[hybrid DFT (HSE06)] Ce1 Cl7 Li3 (space group Cm, #8): computed VBM–CBM gap = 2.56 eV
[DFT (r2SCAN)] Al3 N5 Zn1 Zr1 (space group P2₁, #4): computed VBM–CBM gap = 3.66 eV
[DFT (r2SCAN)] Ba1 Cd1 O2 (space group P3₁21, #152): computed VBM–CBM gap = 2.09 eV
[hybrid DFT (HSE06)] Cs1 F6 Os1 (space group R-3m, #166): computed VBM–CBM gap = 3.84 eV
[optB88-vdW] Al4 Cu2 Fe1 (space group I4/mmm, #139): computed VBM–CBM gap = 0.00 eV
[hybrid DFT (HSE06)] Au6 Fr2 S1 Se3 (space group Cm, #8): computed VBM–CBM gap = 2.47 eV
[hybrid DFT (HSE06)] Ca1 F8 H4 K2 (space group P4/nnc, #126): computed VBM–CBM gap = 9.63 eV
[hybrid DFT (HSE06)] Hg1 Pb1 Te2 (space group C2/m, #12): computed VBM–CBM gap = 0.00 eV